Simulation summary

| Crystal | Space group | System | Method | Result |
|---|---|---|---|---|
| scandium sesquitelluride | P2_1/m, #11 | (010) face, 10.1 Å film | HSE06 | theoretical electronic band gap 1.44 eV |
| Y4GeN3 | P6_3/mmc, #194 | - | r2SCAN | heat of formation -1.64 eV atom⁻¹ |